Calculated properties

MoWCr₁₀ (P-1, No. 2) by GGA-PBEsol → conventional cell volume 143.4 Å³, number of formula units Z 1, volume per atom 11.95 Å³
TiSn₃S₅Se₃ (P3m1, No. 156) by PBE+D3(BJ) → unit cell volume 271.7 Å³, number of atoms in the cell 12
KMgAs (P4/nmm, No. 129) by GGA-PBEsol → cell volume V 158.5 Å³, number of formula units Z 2
YScPt₂ (P4/mmm, No. 123) by r²SCAN → cell volume (Z = 1) 77.79 Å³, volume per atom 19.45 Å³